With r²SCAN, we obtain for Cs2 F4 O1 Po1 in Cmcm an effective mass of holes in the a direction of 4.5 mₑ and an effective hole mass along the crystallographic c axis of 17 mₑ.

Calculations on KYMgS3 in P21/m with r²SCAN+rVV10 yield an effective mass of holes at 3° to the a-axis of 1.1 mₑ, a hole eff. mass (b direction) of 3.0 mₑ and an effective hole mass along a direction tilted 3° from the normal to the a–b plane of 12 mₑ.

Calculations on C17H20Br2O in P21 with r²SCAN+rVV10 yield a hole eff. mass (b direction) of 1.4 mₑ.

Calculations on Cs1 Nd1 O2 in P63/mmc with r²SCAN yield a hole effective mass in the ab plane of 3.8 mₑ and an effective hole mass along the crystallographic c axis of 2.2 mₑ.

Calculations on Cl1 Pb1 Se1 in C2/m with r²SCAN+rVV10 yield a mh* (⊥ bc plane) of 0.39 mₑ, an effective hole mass along the crystallographic c axis of 0.99 mₑ and a hole eff. mass (b direction) of 1.1 mₑ.

With r²SCAN+rVV10, we obtain for CsTlPdBr4 in Pmmm a hole eff. mass (b direction) of 1.6 mₑ, an effective mass of holes in the a direction of 3.4 mₑ and an effective hole mass along the crystallographic c axis of 8.1 mₑ.

Calculations on C7H13NO2 in P-1 with r²SCAN+rVV10 yield a hole eff. mass (b direction) of 4.5 mₑ.

Calculations on C7H5CdN3S2 in P21/c with r²SCAN+rVV10 yield a hole eff. mass (b direction) of 4.9 mₑ, a hole effective mass mh* at 25° from the (100) normal of 7.4 mₑ and an effective hole mass 4° away from the [10−1] direction of 23 mₑ.